First-principles data

Compound  Space group  Case  Theory  Drift mobility at 300 K (a) [cm²/(V s)]  Drift mobility at 300 K (c) [cm²/(V s)]
2H-SiC  P63mc  electrons  PBEsol on HSE06 bands  1400  2300